Calculated properties

Task: estimate the DFT (r2SCAN) result for Pt<sub>3</sub>AgSn<sub>4</sub> (P6<sub>3</sub>/mmc, no. 194).
Answer: conventional cell volume (Z = 2) 334.9 Å³ and volume per atom 20.93 Å³